Computed values

r²SCAN with HSE06 band edges run on monoclinic Mg₅CdS₆ (C2/m), sulfur on the cadmium site (remark: further charges may be stable) finished: number of unpaired electrons (q = +2) = 0.00, number of unpaired electrons (q = +1) = 1, number of unpaired electrons (q = 0) = 0.00, number of unpaired electrons (q = -2) = 0.00
r²SCAN with HSE06 band edges run on YF3 (P-3c1), interstitial F finished: number of unpaired electrons (q = +1) = 0.00, number of unpaired electrons (q = 0) = 1, number of unpaired electrons (q = -1) = 0.00